Simulation summary

According to optB88-vdW, MgSiBi2 [P4/mmm] has a cell volume of 106.3 Å³ and a number of atoms in the cell of 4.
According to DFT (LDA), Zn3CdS3Te [P3m1] has a cell volume of 176.9 Å³ and a number of atoms in the cell of 8.
At the DFT-r2SCAN level, Rh4MgLa2Si3 [P-4m2] shows a cell volume (Z = 1) of 180.2 Å³.
According to PET-OMAD-S (machine-learned potential), BiPb [P4/mmm] has a cell volume (2 atoms) of 60.41 Å³ and a volume per atom of 30.20 Å³.
At the OFR2 level, PtRhTi [P6_3/mmc] shows a cell volume (6 atoms) of 87.46 Å³.
At the DFT-PBEsol level, Pd3Ga [P63/mmc] shows a cell volume of 115.1 Å³ and a number of formula units Z of 2.
At the DFT-PBEsol level, Sn6AuAg2Ni3Pd3 [R3] shows a cell volume (hexagonal axes, 45 atoms) of 798.7 Å³ and a volume per atom of 17.75 Å³.
At the WC level, 1T-palladium ditelluride shows a cell volume (Z = 1) of 73.50 Å³.
At the DFT (LDA) level, PtW3 [Pm-3m] shows a cell volume of 60.52 Å³ and a number of atoms in the cell of 4.
According to SevenNet-0 (machine-learned potential), Sn2In6Mg [P-3m1] (remark: doubtful: it relaxed to a cell whose proportions differ from the given one's by over 8%) has a cell volume of 242.5 Å³ and a number of atoms in the cell of 9.
According to PET-OMat-S (machine-learned potential), Sn2LaNaO6 [Fm-3m] has a cell volume (Z = 4) of 540.6 Å³ and a volume per atom of 13.52 Å³.
At the DFT (LDA) level, CdZnS2 [P-4m2] shows a cell volume of 85.64 Å³ and a number of formula units Z of 1.
At the PET-OMAD-S (machine-learned potential) level, ZnMgO2 [R-3m] shows a cell volume (hexagonal axes, 12 atoms) of 114.5 Å³.
According to SevenNet-l3i5 (machine-learned potential), Si3C5 [P-43m] has a cell volume (Z = 1) of 75.00 Å³.
At the PBE0 level, rutile iridium oxide shows a cell volume of 62.70 Å³ and a number of formula units Z of 2.
According to DFT-r2SCAN, PaCs4O5 [P-1] has a cell volume of 478.4 Å³ and a number of formula units Z of 2.
At the SOGGA level, AlV3 [P6_3/mmc] shows a cell volume of 108.6 Å³ and a number of formula units Z of 2.
According to DFT-PBEsol, Ni3Co3Cr2S8 [F222] has a cell volume of 1054 Å³ and a number of atoms in the cell of 64.
At the DFT-PBE level, Ni4ErAs2 [P4_2/mnm] shows a cell volume (Z = 2) of 195.7 Å³ and a volume per atom of 13.98 Å³.
According to DFT-r2SCAN, Sc2YO4 [Pm] has a cell volume (Z = 4) of 324.5 Å³ and a volume per atom of 11.59 Å³.
According to DFT-r2SCAN, SnAu2Cu2 [P4/mbm] has a cell volume of 167.4 Å³, a number of formula units Z of 2 and a volume per atom of 16.74 Å³.
At the SevenNet-0 (machine-learned potential) level, GaInLiNaS4 [I-4] shows a cell volume of 385.2 Å³ and a number of formula units Z of 2.
According to CHGNet 0.3.0 (machine-learned potential), MoW [Cmme] has a cell volume of 128.8 Å³ and a number of atoms in the cell of 8.
According to r2SCAN+SOC, SnSc4B2Se [P-6m2] has a cell volume of 149.8 Å³ and a number of formula units Z of 1.